DFT results

At the r2SCAN + spin-orbit coupling level, n-type carriers in BaAg$_2$SiTe$_2$Se$_2$ (No. 5) (remark: The undoped crystal's own electrons and holes change the coefficient by 10 μV/K or more up to 10¹⁸ per cm³ at 600 K and up to 10¹⁹ at 900 K, and the second set's often at heavier doping and lower temperature too. Those values hang on the gap, and on giving electrons and holes the same relaxation time. r2SCAN usually makes a gap too narrow. HSE06 gives these bands a gap of 0.93 eV) shows a Seebeck coefficient at 300 K and a carrier concentration of 1e+18 cm⁻³ of -389 uV/K, a Seebeck coefficient at 300 K and a carrier concentration of 1e+19 cm⁻³ of -199 uV/K and a Seebeck coefficient at 300 K and a carrier concentration of 1e+20 cm⁻³ of -61 uV/K.
Experimentally, Nb5Si3 (I4/mcm) has a band gap of 0 eV (metallic, no gap). According to r²SCAN, gamma-pentaniobium trisilicide has a calculated band gap E$_g$ of 0.00 eV.